[r2SCAN+rVV10 with HSE06 band edges] RuAl(111)/Bi₂Se₃(0001) contact (remark: this method failed a lab check: a barrier's change between two metals on one substrate): barrier height ΦBp = 0.63 eV
[r2SCAN+rVV10 with HSE06 band edges] 1L-BiOI on a MoSi₂(110) electrode (remark: this method failed a lab check: a barrier's change between two contacts, against spectra): barrier height ΦBp = 2.646 eV
[r2SCAN with hybrid band edges] amorphous Zr0.6Hf0.4O2 on 4H-SiC (remark: a learned potential made the glass): hole barrier height = 1.986 eV
[r2SCAN with HSE06 band edges] a-HfSiO₄–MoN interface (remark: a learned potential made the glass; doubtful): barrier height ΦBp = 4.38 eV